Computed values

Task: estimate the r2SCAN meta-GGA result for Os35YTb18Si36 (C2).
Answer: unit cell volume (180 atoms) 3037 Å³ and volume per atom 16.87 Å³

Task: estimate the N12 result for Ga3In3P4Sb2 (P3m1).
Answer: unit cell volume (Z = 1) 302.8 Å³

Q: What does r2SCAN0 give for rock-salt CoO (Fm-3m)?
A: The unit cell volume (8 atoms) is 75.92 Å³ and the volume per atom is 9.490 Å³.

Task: estimate the DFT (PBE) result for GaLi2 (Cmcm).
Answer: volume of the conventional unit cell (12 atoms) 186.1 Å³

Task: estimate the SevenNet-0 (machine-learned potential) result for L21 InPt2Sc.
Answer: conventional cell volume (16 atoms) 287.7 Å³

Q: What does r2SCAN meta-GGA give for Cu3S2 (Cm)?
A: The cell volume V is 160.5 Å³ and the number of formula units Z is 2.

Task: estimate the DFT (PBEsol) result for NbVO4 (P-4m2).
Answer: cell volume (Z = 1) 58.84 Å³

Q: What does MACE-MPA-0 (machine-learned potential) give for NbTaAg2O6 (C2)?
A: The cell volume is 336.5 Å³ and the number of formula units Z is 2.